## La3PdAu2Hg2In (space group Amm2)
r2SCAN results
closest Pd–In contact distance: 2.74 angstrom
closest Pd–Hg contact distance: 2.91 angstrom
closest Au–In contact distance: 2.99 angstrom
closest La–Au contact distance: 3.15 angstrom

## Bi2InS4 (space group Pbam)
r2SCAN results
closest In–S contact distance: 2.64 angstrom
closest Bi–S contact distance: 2.68 angstrom

## Ce2I3Cl3 (space group P-6)
r2SCAN+U results
closest Ce–Cl contact distance: 2.94 angstrom
closest Ce–I contact distance: 3.27 angstrom

## BiMg2O4 (space group Fd-3m)
r2SCAN results
closest Mg–O contact distance: 2.10 angstrom
closest Bi–O contact distance: 2.12 angstrom

## Nb4Ru5Ir4 (space group I4/m)
r2SCAN results
closest Nb–Ru contact distance: 2.62 angstrom
closest Ru–Ir contact distance: 2.71 angstrom

## C10H10Cl4OTi2 (space group P21/c)
r2SCAN+rVV10 results
closest H–C contact distance: 1.08 angstrom
closest Ti–O contact distance: 1.80 angstrom
closest Ti–Cl contact distance: 2.25 angstrom

## SrAu4 (space group I4/mmm)
r2SCAN results
dNN(Au–Au): 2.64 angstrom
closest Sr–Au contact distance: 3.21 angstrom

## Sr3InRhO6 (space group R-3c)
r2SCAN results
closest Rh–O contact distance: 2.06 angstrom
closest In–O contact distance: 2.22 angstrom
closest Sr–O contact distance: 2.51 angstrom